First-principles data

[HSE06] orthorhombic Ba1 Cu1 Sc1 Te3 in No. 63: unit cell volume = 707.8 Å³, number of formula units Z = 4
[r2SCAN+U] triclinic Ce2 O10 U3 in No. 2: unit cell volume (15 atoms) = 204.6 Å³, volume per atom = 13.64 Å³
[r2SCAN] tetragonal Al1 B1 Cd1 O4 in No. 82: unit cell volume (14 atoms) = 158.3 Å³
[r2SCAN] rhombohedral Al1 Nb3 O24 P6 in No. 146: unit cell volume (hexagonal axes, Z = 3) = 1411 Å³, volume per atom = 13.83 Å³